First-principles data

Compound & Space group & Case & Theory & Pair binding energy (Si$_{Ga}^{•}$ + Sn$_{Ga}^{•}$ -> (Si$_{Ga}$–Sn$_{Ga}$)$^{••}$, energy cost of separating the pair) [eV] \\
\hline
InGaZnO$_4$ & P2/m, #10 & tin incorporated on the gallium sublattice adjacent to silicon incorporated on the gallium sublattice, ordered alloy structure & HSE06 & -0.32 \\